{"compound": "Cs₃PoBr", "space_group": "P3m1", "method": "r2SCAN+rVV10", "magnetization M [μ_B/atom]": 0.00}
{"compound": "RhTeF", "space_group": "P6₃/mmc", "method": "r2SCAN+rVV10", "formation energy from the elements [eV per atom]": -0.93}